Calculated properties

Zr3FeRh2 [P4/mmm, #123] by SevenNet-0 (machine-learned potential) (remark: doubtful: it relaxed to a cell whose proportions differ from the given one's by over 8%) -> unit cell volume (Z = 1) 103.2 Å³
PrCuO3 [R-3c, #167] by GGA-PBEsol -> conventional cell volume (hexagonal axes) 331.6 Å³, number of formula units Z 6, volume per atom 11.05 Å³
Ti2GaB6 [R-3m] by HSE -> conventional cell volume (hexagonal axes) 232.8 Å³, number of formula units Z 3
chromium tetraboride [Immm, #71] by PET-OMAD-S (machine-learned potential) -> cell volume 72.92 Å³, number of formula units Z 2, volume per atom 7.292 Å³